Calculated properties

[MACE-MPA-0 (machine-learned potential)] RbFeGaF6 (space group P312) (remark: without LO-TO splitting): top zone-centre optical mode = 478 cm-1
[GGA-PBEsol] Ca2AuPd (space group P4/mmm) (remark: without LO-TO splitting): top zone-centre optical mode = 209 cm-1
[r2SCAN meta-GGA] Ge₂O₇SrTi (space group C2) (remark: without LO-TO splitting): top zone-centre optical mode = 873 cm-1
[r2SCAN meta-GGA] SnGeSiO6 (space group P312), -1.5% biaxial strain in the (0001) plane (remark: without LO-TO splitting): top zone-centre optical mode = 805 cm-1
[GGA-PBEsol] β-BeO, biaxially strained by +1.5% in the (110) plane (remark: without LO-TO splitting): top zone-centre optical mode = 946 cm-1; vs measured: unstrained BeO (bromellite, P63mc): highest zone-centre phonon 1097 cm⁻¹ (Raman)
[PET-MAD-S 1.6 (machine-learned potential)] Cd₂SnPbAs₄ (cadmium tin lead arsenide) (space group I4̄2m) (remark: without LO-TO splitting): top zone-centre optical mode = 218 cm-1
[PET-OMat-S (machine-learned potential)] Ti₂FeB₆ (titanium iron boride) (space group R3̄m) (remark: without LO-TO splitting): top zone-centre optical mode = 922 cm-1
[PET-OMat-S (machine-learned potential)] AlAg₃Cu₄ intermetallic (space group Pmm2) (remark: without LO-TO splitting): top zone-centre optical mode = 243 cm-1
[r2SCAN+D3(BJ)] WPtMo₂S₈ (tungsten platinum molybdenum sulfide) (space group P6̄m2) (remark: without LO-TO splitting): top zone-centre optical mode = 465 cm-1
[PET-OMAD-S (machine-learned potential)] Mg₂ScSn intermetallic (space group P4/mmm), at a pressure of 6 GPa (remark: without LO-TO splitting): top zone-centre optical mode = 303 cm-1
[PET-OMat-S (machine-learned potential)] CaMnCr4Se8 (space group F-43m), -0.5% uniaxial strain along [111] (remark: without LO-TO splitting): top zone-centre optical mode = 271 cm-1
[optB88-vdW] Si4GeC3 (space group P-43m), +1.6% biaxial strain in the (001) plane (remark: doubtful: the result may have an error that comes from the set-up or the analysis; without LO-TO splitting): top zone-centre optical mode = 653 cm-1